Computed values

Compound; Space group; Functional; Result
SrAlF₆ (strontium aluminum fluoride); R3̄m; DFT (r2SCAN); "mean Sr Bader volume 16.0 Å3; mean Al Bader volume 3.0 Å3; mean F Bader volume 12.9 Å3"
C₁₂H₁₆FNO₅; P2₁; r2SCAN+rVV10; "mean C Bader volume 8.3 Å3; mean H Bader volume 5.1 Å3; mean O Bader volume 14.6 Å3; mean N Bader volume 14.0 Å3; mean F Bader volume 17.6 Å3"
HfRhAu intermetallic; P4/nmm; DFT (r2SCAN); "mean Hf Bader volume 12.7 Å3; mean Rh Bader volume 18.8 Å3; mean Au Bader volume 20.5 Å3"
C₈H₁₀N₄NiO₆S₂; P1̄; r2SCAN+rVV10; "mean Ni Bader volume 9.8 Å3; mean C Bader volume 7.2 Å3; mean O Bader volume 16.1 Å3; mean N Bader volume 13.1 Å3; mean H Bader volume 2.6 Å3; mean S Bader volume 27.8 Å3"
Ca₂AcNbO₆ (calcium actinium niobium oxide); Pc; DFT (r2SCAN); "mean Ca Bader volume 11.8 Å3; mean Ac Bader volume 21.0 Å3; mean Nb Bader volume 8.8 Å3; mean O Bader volume 14.5 Å3"
Ta₂Mo₃ intermetallic; P4/mmm; DFT (r2SCAN); "mean Ta Bader volume 15.4 Å3; mean Mo Bader volume 17.1 Å3"
RbTl2MoBr6; P21/c; r2SCAN+U+rVV10; "mean Rb Bader volume 28.3 Å3; mean Tl Bader volume 32.3 Å3; mean Mo Bader volume 15.3 Å3; mean Br Bader volume 37.4 Å3"
Hf₂TiPtN (hafnium titanium platinum nitride); P4/mmm; DFT (r2SCAN); "mean Hf Bader volume 13.2 Å3; mean Ti Bader volume 10.4 Å3; mean Pt Bader volume 29.9 Å3; mean N Bader volume 11.1 Å3"